TaNbAg (No. 129) | DFT-HSE06 | unit cell volume (Z = 2) 106.1 Å³
Mn₃As (No. 63) | r2SCAN+rVV10 | conventional cell volume 231.8 Å³ | number of formula units Z 4
Ge₂VSbTe₅ (No. 156) | rev-vdW-DF2 | unit cell volume 249.9 Å³ | number of formula units Z 1
InGaAl2O6 (R3) | SevenNet-0 (machine-learned potential) | unit cell volume (hexagonal axes) 303.7 Å³ | number of atoms in the cell 30
CdF2 (P42/mnm) | DFT-r2SCAN | conventional cell volume (Z = 2) 91.56 Å³
Cu7Co (I4/mmm) | PET-OMat-S (machine-learned potential) | cell volume V 186.6 Å³ | number of formula units Z 2 | volume per atom 11.66 Å³
α-Zr (No. 194) | DFT-PBE | unit cell volume 46.77 Å³ | number of atoms in the cell 2
BAl₅N₅Sb (No. 156) | r2SCAN+rVV10 | cell volume V (12 atoms) 149.4 Å³